1. BeGeB22As24 in P-42m: r2SCAN+rVV10 bulk modulus 136 GPa
2. ScTaNb2C4 in P2/m: r²SCAN bulk modulus 283 GPa
3. hexagonal V$_6$ZrP$_4$ in P$\bar{6}$m2, no. 187: r²SCAN bulk modulus 180 GPa
4. trigonal Al$_2$InSb$_3$ in P3m1, no. 156: r2SCAN+rVV10 bulk modulus 53 GPa
5. Cs2Sb3Te6 in C2/m: r2SCAN+rVV10 bulk modulus 23 GPa
6. Cu7Ge in Fm-3m: GGA-PBEsol bulk modulus 158 GPa
7. trigonal YLiTe$_2$ in P$\bar{3}$m1, no. 164: GGA-PBEsol bulk modulus 35 GPa
8. monoclinic Ni$_2$CrMn$_5$Mo$_4$ in C2/m, no. 12: HSE bulk modulus 302 GPa
9. orthorhombic Al$_4$AgPt$_2$Ru in Pmmm, no. 47: MACE-MPA-0 (machine-learned potential) bulk modulus 171 GPa
10. tetragonal YTeI in P4/nmm, no. 129: GGA-PBEsol bulk modulus 53 GPa
11. orthorhombic GaSc$_2$Ge in Amm2, no. 38: r²SCAN bulk modulus 92 GPa
12. monoclinic ZrK$_2$Ge$_2$O$_7$ in C2/c, no. 15: r²SCAN bulk modulus 67 GPa
13. ZrIrSn in P-62m: r²SCAN bulk modulus 172 GPa
14. tetragonal Mn$_6$GePo$_4$ in P4/nmm, no. 129: r2SCAN+rVV10 bulk modulus 24 GPa
15. Pd6InAs in P4/mmm: r²SCAN bulk modulus 167 GPa
16. GdNi2Al in Pmma: r²SCAN bulk modulus 100 GPa